Calculations on the (110) Ti3P-type Ta₃Si surface (terminated by Ta over Ta and TaSi) with r²SCAN yield a work function of 3.75 eV.
Calculations on CrZn₂Al₈ in C2/m with r²SCAN yield a field gradient Vzz (Cr) of -0.84 ×10²¹ V/m², a field gradient's asymmetry (Cr) of 0.68, a quadrupole coupling size (Cr) of 3.04 MHz, a highest NQR line (Cr) of 1.64 MHz, a field gradient Vzz (Zn) of -0.72 ×10²¹ V/m² and a field gradient's asymmetry (Zn) of 0.75.
With r²SCAN, we obtain for MgZn₄Ga in F-43m a calculated band gap of 0.00 eV.
With AM05, we obtain for Ni₂As in Fm-3m (remark: without LO-TO splitting) a highest zone-center phonon frequency of 272 cm-1.
With r²SCAN, we obtain for BaNdZn₃GaO₇ in P6₃mc (remark: signs depend on the cell's orientation) a second-harmonic coefficient (d33) of 2.24 pm/V and a second-harmonic coefficient (d31) of -0.06 pm/V.
Calculations on a vacancy on the In sublattice (V_In) in InGa₃O₆ in P-1 with HSE yield a transition level above valence band (-2/-3) of 2.40 eV and a transition level below conduction band (-2/-3) of 1.36 eV.
With r2SCAN+rVV10 with HSE06 band edges, we obtain for a native P interstitial (Pᵢ) in In₈As₇P in F-43m (defect formation energy minimized over growth conditions) a formation energy with Fermi level at valence band top (charge +1) of 2.21 eV, a formation energy with Fermi level at valence band top (charge 0) of 2.53 eV and a formation energy with Fermi level at valence band top (charge -1) of 3.44 eV.
With r²SCAN, we obtain for ZrRh₆Al₅ in Cmmm an interband ε2 (3 eV) of 14 and an interband ε2 (5 eV) of 9.1.
With HSE06 + spin-orbit coupling, we obtain for holes in HgCdTe2 in P-4m2 a Seebeck coefficient at 300 K (doping 1e+18 per cm³) of 443 μV/K, a Seebeck coefficient at 300 K (doping 1e+19 per cm³) of 250 μV/K, a Seebeck coefficient at 300 K (doping 1e+20 per cm³) of 92 μV/K and a Seebeck coefficient at 300 K (doping 1e+21 per cm³) of 27 μV/K.
Calculations on amorphous Si67La28Al5 oxynitride with 19% N with r2SCAN+rVV10 (remark: a learned potential made the glass) yield a density of 3.78 g/cm³.
Calculations on Sc₂MnSi in Amm2 with r²SCAN yield an absorption of a small sphere in water (400 to 700 nm) of 18 μm²/μm³ and an absorption of a small sphere in water (700 to 1350 nm) of 5.1 μm²/μm³.
Calculations on MgP₂ in Pna2₁ with r2SCAN+rVV10 yield a volume of 22.9 Å³/atom.